When CaBi2HfO6 (R3) (-1.2% equibiaxial strain in (0001)) is calculated with r2SCAN meta-GGA, the lowest optical phonon frequency at Γ (imaginary shown as negative) is 71.62 cm^-1. We ran EAM (force field) on NiAlCu2 (I-4m2) and found that its lowest optical phonon frequency at Γ (imaginary shown as negative) is 158.9 cm^-1. When MnRe3Ga4Si4 (I4mm) ([110] axis strained uniaxially by +1.5%) is calculated with PET-MAD-S 1.6 (machine-learned potential), the lowest optical phonon frequency at Γ (imaginary shown as negative) is 100.2 cm^-1. We ran DFT (PBEsol) on AlNbO4 (I-4m2) (Imm2 starting structure) and found that its lowest optical phonon frequency at Γ (imaginary shown as negative) is 168.9 cm^-1, its average electronic part of the relative permittivity is 4.983, its mean long-wavelength refractive index is 2.232 and its optical anisotropy Δn (n_e − n_o) is -0.020.